Calculated properties

formula & symmetry & functional & remark & magnetic moment per formula unit [μB] \\
\hline
tetragonal Co$_5$Ge$_2$B & I4/mcm & DFT-r2SCAN & - & 5.42 \\
trigonal Fe$_7$Co$_2$ & P$\bar{3}$m1 & optPBE-vdW & - & 21.00 \\
monoclinic Ni$_7$PtGa$_{16}$S$_{32}$ & Cm & r2SCAN+rVV10 & - & 0.00 \\
Na2CoCrO4 & Imma & DFT-r2SCAN & - & 0.00 \\
BaIr2 & P4332 & DFT-r2SCAN & - & 0.00 \\
NaGaTe2 & Pna21 & r2SCANh & - & 0.00 \\
cubic Ba$_2$FeWO$_6$ & Fm$\bar{3}$m & LAK & - & 4.0 \\
Pt2B & P63/mmc & DFT-r2SCAN & - & 0.00 \\
orthorhombic FeNbO$_2$F$_2$ & Imma & DFT-r2SCAN & another spin order may be lower & 3.95 \\
tetragonal YMnPdGe$_2$ & I$\bar{4}$m2 & DFT (LDA) & another spin order may be lower & 3.07 \\
tetragonal Ta$_3$TiO$_8$ & I$\bar{4}$2m & HISS & another spin order may be lower & 3.0 \\
RhPt3Cu2 & P4/mmm & DFT-r2SCAN & - & 1.68 \\
rhombohedral NiOsF$_6$ & R$\bar{3}$ & r2SCAN+U & - & 0.00 \\
LiEuF3 & Pm-3m & r2SCAN+rVV10 & - & 7.0 \\
monoclinic O$_2$H$_5$Br & C2/m & r2SCAN+rVV10 & - & 0.00 \\
alpha-MgSO$_4$ & - & DFT-r2SCAN & - & 0.00 \\
tetragonal K$_3$BaMgAu & P4/nmm & DFT-r2SCAN & - & 0.41 \\
tetragonal RbNa$_2$CrO$_4$ & I$\bar{4}$2m & r2SCAN+U & - & 0.00 \\
hexagonal TaNbC$_2$ & P6$_3$/mmc & DFT-r2SCAN & - & 0.00 \\
orthorhombic Co$_6$NiPd & Pmm2 & optPBE-vdW & another spin order may be lower & 10.36 \\
A15 V3Ir & Pm-3n & DFT-r2SCAN & - & 0.00 \\
trigonal CrSi$_4$NbN$_6$ & P$\bar{3}$m1 & optB86b-vdW & another spin order may be lower & 3.18 \\
monoclinic Ta$_3$AlSi$_5$ & C2 & DFT-r2SCAN & - & 0.00 \\
HfZr2O & Pnna & r2SCAN+rVV10 & - & 0.00 \\